NaCl-type HoAs was studied in MS2 (remark: doubtful: the cell isn't fully relaxed), where its unit cell volume equals 189.1 Å³ and its number of atoms in the cell equals 8.